Within HSE06 with spin–orbit coupling, the interface of ZnO with MgZnO (Mg content 12.5%), coherently strained to (0001)-oriented GaN is found to have a conduction band offset of Mg0.125Zn0.875O with respect to ZnO of 0.167 eV, a calculated band gap of ZnO of 2.459 eV and a calculated band gap of Mg0.125Zn0.875O of 2.728 eV.

AgCu2TiSe4 (No. 121) was studied in PBEsol, where its enthalpy of formation equals -0.39 eV/atom.

Within PET-OMAD-S (machine-learned potential), ordered Sn0.125Ge0.8125Si0.0625 (No. 156) (+5.4% [0001]/[11-20] shear strain) is found to have a strain energy per atom of 6.316 meV atom⁻¹ and a shear stress component of 1.535 GPa.

Within GFN1-xTB (tight binding), lonsdaleite-type tin is found to have a frequency of the lowest Γ-point optical mode (negative values denote imaginary frequencies) of 22.50 cm-1.

Within r²SCAN, MoFe4Ni15 (No. 123) is found to have a Mo atomic magnetic moment μ(Mo) of 0.31 μ_B.

Within AM05, Nb3Al2 (P4/mbm) is found to have a density of states N(E) averaged over approximately E_F ± 0.2 eV of 0.409 states/eV per atom.

CdSbO2F (No. 11) was studied in r²SCAN+rVV10, where its volume equals 15.3 A^3/atom.

Within r²SCAN+rVV10, the Xe (110)/Rb2PtS2 (011) interface is found to have a work of interfacial separation of 0.139 J m-2, a minimum distance across the interface d_min of 3.87 Å and an interface dipole (ID) of 0.0884 eV.